Simulation summary

According to r2SCAN+SOC, SrPdF4 (I4/mcm) (remark: The undoped crystal's own electrons and holes change the coefficient by 10 μV/K or more up to 10¹⁸ per cm³ at 900 K, and the second set's often at heavier doping and lower temperature too. Those values hang on the gap, and on giving electrons and holes the same relaxation time. r2SCAN usually makes a gap too narrow. HSE06 gives these bands a gap of 3.58 eV; The holes are so heavy that they may hop rather than move in bands, which the calculation assumes) has a undoped conductivity over relaxation time (900 K) of 0.00063 ×10¹⁸ per Ω m s.

According to r2SCAN+SOC, orthorhombic Sr3In4Pb (Cmcm) (remark: The undoped crystal's own electrons and holes change the coefficient by 10 μV/K or more up to 10²⁰ per cm³ at 300 K, up to 10²¹ at 600 K and up to 10²¹ at 900 K, and the second set's often at heavier doping and lower temperature too. Those values hang on the overlap, and on giving electrons and holes the same relaxation time. r2SCAN can close a real gap. HSE06 gives these bands no gap) has a undoped conductivity over relaxation time (300 K) of 58 ×10¹⁸ per Ω m s, a undoped conductivity over relaxation time (600 K) of 61 ×10¹⁸ per Ω m s and a undoped conductivity over relaxation time (900 K) of 65 ×10¹⁸ per Ω m s.

At the HSE06+SOC level, orthorhombic Bi3ScO7 (C222_1) shows a undoped conductivity over relaxation time (300 K) of 0.26 ×10¹⁸ per Ω m s, a undoped conductivity over relaxation time (600 K) of 2.2 ×10¹⁸ per Ω m s and a undoped conductivity over relaxation time (900 K) of 5.6 ×10¹⁸ per Ω m s.

At the r2SCAN+SOC level, stannite Cu2CdGeSe4 (I-42m) (remark: The undoped crystal's own electrons and holes change the coefficient by 10 μV/K or more up to 10¹⁹ per cm³ at 300 K, up to 10¹⁹ at 600 K and up to 10²⁰ at 900 K, and the second set's often at heavier doping and lower temperature too. Those values, of which some even have their sign reversed, hang on the gap, and on giving electrons and holes the same relaxation time. r2SCAN usually makes a gap too narrow. HSE06 gives these bands a gap of 0.82 eV) shows a undoped conductivity over relaxation time (a, 300 K) of 0.12 ×10¹⁸ per Ω m s, a undoped conductivity over relaxation time (a, 600 K) of 0.76 ×10¹⁸ per Ω m s, a undoped conductivity over relaxation time (a, 900 K) of 1.9 ×10¹⁸ per Ω m s, a undoped conductivity over relaxation time (c, 300 K) of 0.15 ×10¹⁸ per Ω m s, a undoped conductivity over relaxation time (c, 600 K) of 0.93 ×10¹⁸ per Ω m s and a undoped conductivity over relaxation time (c, 900 K) of 2.2 ×10¹⁸ per Ω m s.

According to HSE06+SOC, tetragonal HgCdTe2 (P-4m2) has a undoped conductivity over relaxation time (300 K) of 0.00019 ×10¹⁸ per Ω m s, a undoped conductivity over relaxation time (600 K) of 0.038 ×10¹⁸ per Ω m s and a undoped conductivity over relaxation time (900 K) of 0.27 ×10¹⁸ per Ω m s.

At the r2SCAN+SOC level, rhombohedral Bi2GeSe4 (R3m) (remark: The undoped crystal's own electrons and holes change the coefficient by 10 μV/K or more up to 10¹⁹ per cm³ at 300 K, up to 10²⁰ at 600 K and up to 10²⁰ at 900 K, and the second set's often at heavier doping and lower temperature too. Those values, of which some even have their sign reversed, hang on the overlap, and on giving electrons and holes the same relaxation time. r2SCAN can close a real gap. HSE06 gives these bands a gap of 0.03 eV) shows a undoped conductivity over relaxation time (a, 300 K) of 2.7 ×10¹⁸ per Ω m s, a undoped conductivity over relaxation time (a, 600 K) of 6.4 ×10¹⁸ per Ω m s, a undoped conductivity over relaxation time (a, 900 K) of 10 ×10¹⁸ per Ω m s, a undoped conductivity over relaxation time (c, 300 K) of 1.2 ×10¹⁸ per Ω m s, a undoped conductivity over relaxation time (c, 600 K) of 2.2 ×10¹⁸ per Ω m s and a undoped conductivity over relaxation time (c, 900 K) of 3.3 ×10¹⁸ per Ω m s.

At the r2SCAN+SOC level, tetragonal TmMgSn (I4/mmm) (remark: The undoped crystal's own electrons and holes change the coefficient by 10 μV/K or more up to 10²⁰ per cm³ at 300 K, up to 10²¹ at 600 K and up to 10²¹ at 900 K, and the second set's often at heavier doping and lower temperature too. Those values hang on the overlap, and on giving electrons and holes the same relaxation time. r2SCAN can close a real gap. In the DFT code and without spin-orbit coupling, HSE06 gives these bands no gap) shows a undoped conductivity over relaxation time (a, 300 K) of 230 ×10¹⁸ per Ω m s, a undoped conductivity over relaxation time (a, 600 K) of 240 ×10¹⁸ per Ω m s, a undoped conductivity over relaxation time (a, 900 K) of 240 ×10¹⁸ per Ω m s, a undoped conductivity over relaxation time (c, 300 K) of 97 ×10¹⁸ per Ω m s, a undoped conductivity over relaxation time (c, 600 K) of 96 ×10¹⁸ per Ω m s and a undoped conductivity over relaxation time (c, 900 K) of 97 ×10¹⁸ per Ω m s.

According to r2SCAN+SOC, tetragonal InBi (P4/nmm) (remark: The undoped crystal's own electrons and holes change the coefficient by 10 μV/K or more up to 10²⁰ per cm³ at 300 K, up to 10²¹ at 600 K and up to 10²¹ at 900 K, and the second set's often at heavier doping and lower temperature too. Those values hang on the overlap, and on giving electrons and holes the same relaxation time. r2SCAN can close a real gap. HSE06 gives these bands no gap) has a undoped conductivity over relaxation time (300 K) of 61 ×10¹⁸ per Ω m s, a undoped conductivity over relaxation time (600 K) of 68 ×10¹⁸ per Ω m s and a undoped conductivity over relaxation time (900 K) of 79 ×10¹⁸ per Ω m s.

According to r2SCAN+SOC, monoclinic IrSb2 (P2_1/c) (remark: The undoped crystal's own electrons and holes change the coefficient by 10 μV/K or more up to 10¹⁸ per cm³ at 600 K and up to 10¹⁹ at 900 K, and the second set's often at heavier doping and lower temperature too. Those values hang on the gap, and on giving electrons and holes the same relaxation time. HSE06 gives these bands a gap of 0.81 eV) has a undoped conductivity over relaxation time (best conducting, 300 K) of 7.8e-05 ×10¹⁸ per Ω m s, a undoped conductivity over relaxation time (best conducting, 600 K) of 0.076 ×10¹⁸ per Ω m s, a undoped conductivity over relaxation time (best conducting, 900 K) of 0.89 ×10¹⁸ per Ω m s, a undoped conductivity over relaxation time (second, 300 K) of 5.3e-05 ×10¹⁸ per Ω m s, a undoped conductivity over relaxation time (second, 600 K) of 0.050 ×10¹⁸ per Ω m s and a undoped conductivity over relaxation time (second, 900 K) of 0.62 ×10¹⁸ per Ω m s.

At the HSE06+SOC level, Ca4AsNSe (I4mm) shows a undoped conductivity over relaxation time (900 K) of 8e-05 ×10¹⁸ per Ω m s.

At the HSE06+SOC level, BaP8 (P-1) shows a undoped conductivity over relaxation time (best conducting, 900 K) of 0.0016 ×10¹⁸ per Ω m s, a undoped conductivity over relaxation time (second, 900 K) of 0.0013 ×10¹⁸ per Ω m s and a undoped conductivity over relaxation time (third, 900 K) of 0.00086 ×10¹⁸ per Ω m s.

At the HSE06+SOC level, monoclinic HfTiS4 (P2/m) shows a undoped conductivity over relaxation time (600 K) of 0.00035 ×10¹⁸ per Ω m s and a undoped conductivity over relaxation time (900 K) of 0.023 ×10¹⁸ per Ω m s.

According to r2SCAN+SOC, monoclinic Ba2SiTe4 (P2_1/m) has a undoped conductivity over relaxation time (best conducting, 600 K) of 4.2e-05 ×10¹⁸ per Ω m s, a undoped conductivity over relaxation time (best conducting, 900 K) of 0.0049 ×10¹⁸ per Ω m s, a undoped conductivity over relaxation time (second, 600 K) of 1.3e-05 ×10¹⁸ per Ω m s, a undoped conductivity over relaxation time (second, 900 K) of 0.0014 ×10¹⁸ per Ω m s, a undoped conductivity over relaxation time (third, 600 K) of 5.5e-06 ×10¹⁸ per Ω m s and a undoped conductivity over relaxation time (third, 900 K) of 0.00059 ×10¹⁸ per Ω m s.

According to HSE06+SOC, hexagonal ScAuGe (P6_3mc) has a undoped conductivity over relaxation time (a, 300 K) of 35 ×10¹⁸ per Ω m s, a undoped conductivity over relaxation time (a, 600 K) of 40 ×10¹⁸ per Ω m s, a undoped conductivity over relaxation time (a, 900 K) of 47 ×10¹⁸ per Ω m s, a undoped conductivity over relaxation time (c, 300 K) of 14 ×10¹⁸ per Ω m s, a undoped conductivity over relaxation time (c, 600 K) of 16 ×10¹⁸ per Ω m s and a undoped conductivity over relaxation time (c, 900 K) of 20 ×10¹⁸ per Ω m s.

At the HSE06+SOC level, monoclinic PdBr2 (C2/c) shows a undoped conductivity over relaxation time (best conducting, 900 K) of 0.00016 ×10¹⁸ per Ω m s, a undoped conductivity over relaxation time (second, 900 K) of 9.5e-05 ×10¹⁸ per Ω m s and a undoped conductivity over relaxation time (third, 900 K) of 5.8e-05 ×10¹⁸ per Ω m s.

According to HSE06+SOC, Ag2CdSnTe3S (Cm) has a undoped conductivity over relaxation time (best conducting, 300 K) of 1.9e-05 ×10¹⁸ per Ω m s, a undoped conductivity over relaxation time (best conducting, 600 K) of 0.013 ×10¹⁸ per Ω m s, a undoped conductivity over relaxation time (best conducting, 900 K) of 0.16 ×10¹⁸ per Ω m s, a undoped conductivity over relaxation time (second, 300 K) of 1.2e-05 ×10¹⁸ per Ω m s, a undoped conductivity over relaxation time (second, 600 K) of 0.0093 ×10¹⁸ per Ω m s and a undoped conductivity over relaxation time (second, 900 K) of 0.11 ×10¹⁸ per Ω m s.